Compound; Symmetry; Method; Result
SrNbF6; No. 5; r2SCAN meta-GGA; "convex hull distance ΔE_hull 66 meV atom⁻¹; energy of cohesion 5.30 eV/atom; ρ_calc 3.58 g/cm3"
K2BaPuF8; No. 119; r2SCAN meta-GGA; "convex hull distance ΔE_hull 6 meV atom⁻¹; energy of cohesion 4.91 eV/atom; ρ_calc 4.85 g/cm3; formation energy per atom including spin-orbit coupling -3.736 eV/atom"